When CrNiRh (space group Ama2, No. 40) is calculated with DFT-r2SCAN, the magnetic moment is 0.00 μB per formula unit.
We ran DFT-r2SCAN on AuIn3 (space group Pm-3m, No. 221) and found that its magnetic moment is 0.00 μB per formula unit.
We ran N12 on LuCu2O4 (space group I41/a, No. 88) (remark: other calculations of this phase find no net moment) and found that its magnetic moment is 0.88 μB per formula unit.
When Mg2Zn11 (space group Pm-3, No. 200) is calculated with DFT-PBEsol, the magnetic moment is 0.00 μB per formula unit.